DFT results

Q: What does DFT-PBEsol give for 24R-SiC (space group R3m)?
A: The unit cell volume (hexagonal axes) is 496.9 Å³ and the number of formula units Z is 24.

Task: estimate the DFT (LDA) result for PbAgLa2Sb4 (space group P-4m2).
Answer: cell volume (Z = 1) 217.8 Å³

Task: estimate the DFT-PBEsol result for Co3Ta3Ge2Si (space group P-6).
Answer: volume of the unit cell 121.6 Å³ and number of atoms in the cell 9

Q: What does PET-OMat-S (machine-learned potential) give for VSrSb2 (space group I4/mmm) (remark: not the ground state)?
A: The volume of the conventional unit cell (16 atoms) is 435.7 Å³.

Task: estimate the DFT (LDA) result for Al2GaBN4 (space group I-4).
Answer: cell volume 148.5 Å³ and number of atoms in the cell 16

Task: estimate the r²SCAN+D3(BJ) result for Sn2HfSiO8 (space group Immm).
Answer: conventional cell volume (24 atoms) 265.3 Å³

Q: What does PET-OMAD-S (machine-learned potential) give for Ga2Al2P3Bi (space group P3m1)?
A: The volume of the conventional unit cell (8 atoms) is 181.0 Å³ and the volume per atom is 22.63 Å³.

Q: What does HSE06+D3 give for krypton (space group Fm-3m)?
A: The unit cell volume is 219.0 Å³, the number of atoms in the cell is 4 and the volume per atom is 54.76 Å³.

Task: estimate the vdW-DF2 result for ZrW2S5Te (space group Cm).
Answer: unit cell volume 427.7 Å³ and number of atoms in the cell 18

Q: What does r²SCAN+rVV10 give for PuCs2I4Cl2 (space group C2/m)?
A: The unit cell volume is 734.6 Å³ and the number of formula units Z is 2.

Task: estimate the SevenNet-0+D3(BJ) (machine-learned potential) result for SnCdMg2O4 (space group Pm).
Answer: unit-cell volume (8 atoms) 101.9 Å³

Task: estimate the DFT-PBEsol result for B3 aluminum phosphide.
Answer: cell volume V 163.4 Å³ and number of formula units Z 4

Q: What does DFT (r2SCAN) give for In2Au3Ag6 (space group C2/m)?
A: The cell volume V is 397.3 Å³ and the number of formula units Z is 2.

Task: estimate the PET-OMat-S (machine-learned potential) result for V2CoPd9 (space group P4/mmm).
Answer: conventional cell volume 175.7 Å³ and number of formula units Z 1

Task: estimate the DFT (r2SCAN) result for Sn3In3Ca2 (space group Pmmm).
Answer: unit-cell volume 209.7 Å³ and number of formula units Z 1

Q: What does r²SCAN+rVV10 give for IrZr2 (space group I4/mcm)?
A: The cell volume is 241.8 Å³ and the number of atoms in the cell is 12.